zinc hexafluorotitanate (space group R-3, No. 148), $\mathrm{Ti_{i}}$ defect, under the most favorable growth conditions for the defect | r2SCAN with HSE06 band edges (remark: further charges may be stable) | formation energy with Fermi level at valence band top (charge 0): 2.93 eV
GaAl3O6 (space group R-3), Cl on O's site, site 18f at 0.0 0.31 0.13, in the growth that favours it most | r2SCAN with HSE06 band edges | formation energy with Fermi level at valence band top (charge +1): 0.11 eV | formation energy with Fermi level at valence band top (charge 0): 5.95 eV | formation energy with Fermi level at valence band top (charge -1): 12.47 eV
yttrium metaborate (space group Ibam, No. 72), $\mathrm{Zr_{Y}}$ defect, under the most favorable growth conditions for the defect | r2SCAN with HSE06 band edges | formation energy with Fermi level at valence band top (charge +1): -2.73 eV | formation energy with Fermi level at valence band top (charge 0): 1.71 eV | formation energy with Fermi level at valence band top (charge -1): 8.85 eV
InAl7N8 (space group Cm), interstitial N, in equilibrium with the phases into which the crystal would decompose | r2SCAN with HSE06 band edges | formation energy with Fermi level at valence band top (charge +2): 1.26 eV | formation energy with Fermi level at valence band top (charge 0): 4.11 eV | formation energy with Fermi level at valence band top (charge -1): 6.70 eV | formation energy with Fermi level at valence band top (charge -2): 11.91 eV | formation energy with Fermi level at valence band top (charge -3): 16.49 eV
calcite-type indium orthoborate, $\mathrm{Si_{B}}$ defect, under the most favorable growth conditions for the defect | r2SCAN with HSE06 band edges | formation energy with Fermi level at valence band top (charge 0): 3.22 eV | formation energy with Fermi level at valence band top (charge -1): 8.04 eV
Ag$_2$AlBSe$_4$ (space group I-4, No. 82), $\mathrm{Mg_{Al}}$ defect, under the most favorable growth conditions for the defect | r2SCAN with HSE06 band edges | formation energy with Fermi level at valence band top (charge 0): 0.89 eV | formation energy with Fermi level at valence band top (charge -1): 1.10 eV
CuAlTeSe (space group Cc, No. 9), $\mathrm{Mg_{Al}}$ defect, under the most favorable growth conditions for the defect | r2SCAN with HSE06 band edges | formation energy with Fermi level at valence band top (charge 0): 1.20 eV | formation energy with Fermi level at valence band top (charge -1): 1.27 eV
MgCdZn$_2$Te$_4$ (magnesium cadmium zinc telluride) (space group I-42m, No. 121), $\mathrm{In_{Cd}}$ defect, under the most favorable growth conditions for the defect | r2SCAN+rVV10 with HSE06 band edges | formation energy with Fermi level at valence band top (charge +1): -0.87 eV | formation energy with Fermi level at valence band top (charge -1): 2.94 eV
hexagonal molybdenum ditelluride, $\mathrm{W_{Mo}}$ defect, under the most favorable growth conditions for the defect | r2SCAN+rVV10 with HSE06 band edges (remark: further charges may be stable) | formation energy with Fermi level at valence band top (charge 0): 0.09 eV
Zn3Te2Se (space group Cc), interstitial Se, in the growth that favours it most | r2SCAN+rVV10 with HSE06 band edges | formation energy with Fermi level at valence band top (charge +2): 2.11 eV | formation energy with Fermi level at valence band top (charge +1): 2.31 eV | formation energy with Fermi level at valence band top (charge 0): 2.57 eV | formation energy with Fermi level at valence band top (charge -1): 4.75 eV | formation energy with Fermi level at valence band top (charge -2): 6.95 eV
topaz-type Al$_2$GeO$_4$F$_2$, $\mathrm{V_{Al}}$ defect, under the most favorable growth conditions for the defect | r2SCAN with HSE06 band edges | formation energy with Fermi level at valence band top (charge +1): 7.53 eV | formation energy with Fermi level at valence band top (charge -2): 11.75 eV | formation energy with Fermi level at valence band top (charge -3): 15.69 eV
SrCa$_3$Hf$_4$O$_{12}$ (strontium calcium hafnium oxide) (space group Pm, No. 6), $\mathrm{La_{Ca}}$ defect, under growth conditions most conducive to the defect, on the 1a site at (0.48, 0, 0.51) | r2SCAN with HSE06 band edges (remark: further charges may be stable) | formation energy with Fermi level at valence band top (charge +1): -4.81 eV | formation energy with Fermi level at valence band top (charge -1): 7.20 eV
LaAg3P2S8 (space group C2/c), Nd on La's site, in the growth that favours it most | r2SCAN with HSE06 band edges | formation energy with Fermi level at valence band top (charge 0): -0.06 eV
MgHfMoO6 (space group P42nm), O vacancy, site 4c at 0.21 0.21 0.17, in the growth that favours it most | r2SCAN with HSE06 band edges (remark: further charges may be stable) | formation energy with Fermi level at valence band top (charge +2): -3.56 eV | formation energy with Fermi level at valence band top (charge +1): -1.36 eV
Sr-Ca-Sn compound SrCaSn (space group Pnma, No. 62), $\mathrm{Li_{Ca}}$ defect, under the most favorable growth conditions for the defect | r2SCAN with HSE06 band edges | formation energy with Fermi level at valence band top (charge 0): 0.49 eV | formation energy with Fermi level at valence band top (charge -1): 0.50 eV
Hg$_3$Se$_2$Cl$_2$ (space group I2$_1$3, No. 199), $\mathrm{N_{Se}}$ defect, under the most favorable growth conditions for the defect | r2SCAN+rVV10 with HSE06 band edges | formation energy with Fermi level at valence band top (charge +3): 2.10 eV | formation energy with Fermi level at valence band top (charge +2): 2.16 eV | formation energy with Fermi level at valence band top (charge 0): 4.05 eV | formation energy with Fermi level at valence band top (charge -1): 5.63 eV
BaZn$_2$O$_3$ (barium zinc oxide) (space group Immm, No. 71), $\mathrm{K_{Ba}}$ defect, under the most favorable growth conditions for the defect | r2SCAN with HSE06 band edges (remark: further charges may be stable) | formation energy with Fermi level at valence band top (charge -1): 1.10 eV
alpha-germanium monotelluride, $\mathrm{Ni_{i}}$ defect, under the most favorable growth conditions for the defect | r2SCAN+rVV10 with HSE06 band edges | formation energy with Fermi level at valence band top (charge +3): 2.17 eV | formation energy with Fermi level at valence band top (charge +2): 1.75 eV | formation energy with Fermi level at valence band top (charge 0): 1.27 eV | formation energy with Fermi level at valence band top (charge -1): 2.19 eV | formation energy with Fermi level at valence band top (charge -2): 3.04 eV
zirconium titanate (space group P2/c, No. 13), $\mathrm{Ti_{i}}$ defect, under the most favorable growth conditions for the defect | r2SCAN with HSE06 band edges (remark: further charges may be stable) | formation energy with Fermi level at valence band top (charge +4): -10.90 eV | formation energy with Fermi level at valence band top (charge +3): -7.69 eV | formation energy with Fermi level at valence band top (charge +2): -4.26 eV | formation energy with Fermi level at valence band top (charge 0): 3.25 eV
Mg$_2$CdZn$_2$Te$_5$ (magnesium cadmium zinc telluride) (space group I-4m2, No. 119), $\mathrm{N_{Te}}$ defect, Wyckoff position 2c at (0, 0.5, 0.25), growth conditions giving the defect its lowest formation energy | r2SCAN+rVV10 with HSE06 band edges | formation energy with Fermi level at valence band top (charge 0): 2.16 eV | formation energy with Fermi level at valence band top (charge -1): 2.28 eV
CuInGeSe$_4$ (space group I-4, No. 82), $\mathrm{Mg_{In}}$ defect, under the most favorable growth conditions for the defect | r2SCAN+rVV10 with HSE06 band edges | formation energy with Fermi level at valence band top (charge 0): 1.15 eV | formation energy with Fermi level at valence band top (charge -1): 1.22 eV
Cu$_2$Ga$_2$SeS$_3$ (space group C2, No. 5), $\mathrm{Cu_{Ga}}$ defect, under the most favorable growth conditions for the defect | r2SCAN with HSE06 band edges (remark: further charges may be stable) | formation energy with Fermi level at valence band top (charge -2): 2.38 eV
CuGePS (space group R3m, No. 160), vanadium-for-Cu substitution, under the most favorable growth conditions for the defect | r2SCAN with HSE06 band edges (remark: further charges may be stable) | formation energy with Fermi level at valence band top (charge +2): 1.12 eV | formation energy with Fermi level at valence band top (charge +1): 1.37 eV
NaSmSe$_2$ (sodium samarium selenide) (space group R-3m, No. 166), $\mathrm{N_{Se}}$ defect, under the most favorable growth conditions for the defect | r2SCAN+rVV10 with HSE06 band edges | formation energy with Fermi level at valence band top (charge +2): 1.55 eV | formation energy with Fermi level at valence band top (charge 0): 2.21 eV | formation energy with Fermi level at valence band top (charge -1): 2.59 eV
InGa2Te3 (space group C2/m), As on Te's site, site 4i at 0.16 0 0.69, in the growth that favours it most | r2SCAN+rVV10 with HSE06 band edges | formation energy with Fermi level at valence band top (charge 0): 1.18 eV | formation energy with Fermi level at valence band top (charge -1): 1.27 eV
Cd3ZnS4 (space group P-43m), Pr on Cd's site, in the growth that favours it most | r2SCAN with HSE06 band edges | formation energy with Fermi level at valence band top (charge +1): -0.58 eV | formation energy with Fermi level at valence band top (charge 0): 1.73 eV
Cu$_2$MgSiS$_4$ (space group I-42m, No. 121), $\mathrm{F_{S}}$ defect, under the most favorable growth conditions for the defect | r2SCAN with HSE06 band edges | formation energy with Fermi level at valence band top (charge +1): 0.80 eV | formation energy with Fermi level at valence band top (charge -1): 4.20 eV
cubic aluminum antimonide, $\mathrm{Sb_{Al}}$ defect, under the most favorable growth conditions for the defect | r2SCAN+rVV10 with HSE06 band edges | formation energy with Fermi level at valence band top (charge -4): 9.12 eV
Ru-Ga compound RuGa$_3$ (space group P4$_2$/mnm, No. 136), $\mathrm{Sn_{Ga}}$ defect, lattice site 8j, frac. coords. 0.35 0.35 0.27, grown under conditions where the defect forms most readily | r2SCAN with HSE06 band edges | formation energy with Fermi level at valence band top (charge +1): -0.08 eV | formation energy with Fermi level at valence band top (charge 0): 0.62 eV | formation energy with Fermi level at valence band top (charge -1): 1.19 eV
SrCuSb (strontium copper antimonide) (space group P6$_3$/mmc, No. 194), $\mathrm{Sr_{i}}$ defect, under the most favorable growth conditions for the defect | r2SCAN+rVV10 with HSE06 band edges (remark: further charges may be stable) | formation energy with Fermi level at valence band top (charge +2): 4.82 eV | formation energy with Fermi level at valence band top (charge +1): 4.86 eV | formation energy with Fermi level at valence band top (charge 0): 5.16 eV
β-calcium nitride, $\mathrm{La_{Ca}}$ defect, under the most favorable growth conditions for the defect | r2SCAN with HSE06 band edges (remark: further charges may be stable) | formation energy with Fermi level at valence band top (charge +1): -1.15 eV | formation energy with Fermi level at valence band top (charge 0): 0.54 eV
TeSeO$_4$ (space group Cc, No. 9), $\mathrm{H_{i}}$ defect, under the most favorable growth conditions for the defect | r2SCAN with HSE06 band edges | formation energy with Fermi level at valence band top (charge +1): -1.23 eV | formation energy with Fermi level at valence band top (charge 0): 1.67 eV | formation energy with Fermi level at valence band top (charge -1): 4.04 eV